Computed values

r²SCAN+U run on CeCl8Pb2Rb (#10) finished: minimum cerium–chlorine bond distance d_min = 2.76 Å, minimum lead–chlorine bond distance d_min = 2.82 Å, minimum rubidium–chlorine bond distance d_min = 3.18 Å